First-principles data

## CdZn5S4Te2 (#156)
SevenNet-0 (machine-learned potential) results
unit-cell volume: 290.0 Å³
number of formula units Z: 1

## ScFe5 (P6/mmm)
PBEsol results
unit-cell volume: 76.80 Å³
number of formula units Z: 1

## CaLaMgAg (#99)
r2SCAN results
unit-cell volume: 115.0 Å³
number of formula units Z: 1

## TaGa2 (#191)
PET-OMAD-S (machine-learned potential) results
unit-cell volume: 47.01 Å³
number of atoms in the cell: 3
volume per atom: 15.67 Å³

## Ag12Sn3Sb (#25)
r2SCAN results
unit-cell volume (16 atoms): 303.7 Å³

## Pd2Se3S (P-3m1)
HSE06+D3(BJ) results
unit-cell volume: 216.4 Å³
number of atoms in the cell: 12

## Pb8NiSi6O21 (#167)
r2SCAN results
unit-cell volume (hexagonal axes, 216 atoms): 3156 Å³

## PbMgS2 (#166)
LDA results
unit-cell volume (hexagonal axes): 254.4 Å³
number of atoms in the cell: 12